Computed values

When CaPdGa2 (Cmcm) is calculated with r²SCAN, the palladium 4d occupation number per atom is 9.3, the palladium 4d band centre (filled states only, Fermi level at zero) is -3.51 eV, the gallium 4s occupation number per atom is 1.3, the gallium 4s band centre (filled states only, Fermi level at zero) is -6.33 eV, the gallium 4p occupation number per atom is 2.4 and the gallium 4p band centre (filled states only, Fermi level at zero) is -2.72 eV.

When Al2Pd3Y (P63/mmc) is calculated with r²SCAN, the reflectivity at 450 nm is 40 %, the reflectivity at 550 nm is 43 %, the reflectivity at 633 nm is 53 % and the reflectivity at 650 nm is 56 %.